First-principles data

At the r2SCAN level, Sr2Ag6Zn (P-3m1) shows a mean atoms-in-molecules (AIM) basin volume for Sr of 19.2 Å3, a mean atoms-in-molecules (AIM) basin volume for Ag of 23.5 Å3 and a mean atoms-in-molecules (AIM) basin volume for Zn of 19.0 Å3.
At the r2SCAN level, LaNi2P2 (P4/nmm) shows a mean atoms-in-molecules (AIM) basin volume for La of 19.1 Å3, a mean atoms-in-molecules (AIM) basin volume for Ni of 12.0 Å3 and a mean atoms-in-molecules (AIM) basin volume for P of 17.0 Å3.
According to r2SCAN, Zr11Co4Ga9 (Cmmm) has a mean atoms-in-molecules (AIM) basin volume for Zr of 15.5 Å3, a mean atoms-in-molecules (AIM) basin volume for Co of 16.7 Å3 and a mean atoms-in-molecules (AIM) basin volume for Ga of 20.4 Å3.
According to r2SCAN, Ir2NbGa (P4/mmm, no. 123) has a mean atoms-in-molecules (AIM) basin volume for Ir of 18.4 Å3, a mean atoms-in-molecules (AIM) basin volume for Nb of 12.5 Å3 and a mean atoms-in-molecules (AIM) basin volume for Ga of 9.8 Å3.
At the r²SCAN+rVV10 level, Y8PdGe3Te4 (R-3m, no. 166) shows a mean atoms-in-molecules (AIM) basin volume for Y of 16.6 Å3, a mean atoms-in-molecules (AIM) basin volume for Pd of 34.0 Å3, a mean atoms-in-molecules (AIM) basin volume for Ge of 35.5 Å3 and a mean atoms-in-molecules (AIM) basin volume for Te of 40.5 Å3.
According to r2SCAN, Ba4TiIr2O10 (Cmc21, no. 36) has a mean atoms-in-molecules (AIM) basin volume for Ba of 22.8 Å3, a mean atoms-in-molecules (AIM) basin volume for Ti of 7.0 Å3, a mean atoms-in-molecules (AIM) basin volume for Ir of 11.6 Å3 and a mean atoms-in-molecules (AIM) basin volume for O of 13.1 Å3.
According to r²SCAN+rVV10, RaMn2As2 (I4/mmm) has a mean atoms-in-molecules (AIM) basin volume for Ra of 30.6 Å3, a mean atoms-in-molecules (AIM) basin volume for Mn of 14.2 Å3 and a mean atoms-in-molecules (AIM) basin volume for As of 30.2 Å3.
According to r2SCAN, YZn11Si (C2/m, no. 12) has a mean atoms-in-molecules (AIM) basin volume for Y of 16.2 Å3, a mean atoms-in-molecules (AIM) basin volume for Zn of 14.8 Å3 and a mean atoms-in-molecules (AIM) basin volume for Si of 17.9 Å3.